DFT results

Formula; Symmetry; Case; Method; Result
chalcopyrite GaInP2; -; Ga 2p, reference: gallium, in space group 64; r2SCAN; "EB measured from E_VBM 1116.44 eV; XPS chemical shift 0.04 eV; core-level shift excluding final-state screening -0.63 eV; final-state contribution to the core-level shift 0.67 eV"
PtLa2BaO5; P4/mbm, #127; O 1s; HSE06; EB measured from E_VBM 527.40 eV
barium zinc oxide; P3121, #152; Ba 3d, reference: barium, in space group 229; r2SCAN; "EB measured from E_VBM 778.36 eV; XPS chemical shift -2.14 eV; core-level shift excluding final-state screening -3.96 eV; final-state contribution to the core-level shift 1.82 eV"
melilite-type dibarium magnesium disilicate; -; O 1s; HSE06; EB measured from E_VBM 526.87 eV
V4Ag2SrO12; P4/nbm, #125; O 1s, reference: IrO2, in space group 136; r2SCAN; "EB measured from E_VBM 528.96 eV; XPS chemical shift -1.04 eV; core-level shift excluding final-state screening -2.10 eV; final-state contribution to the core-level shift 1.06 eV"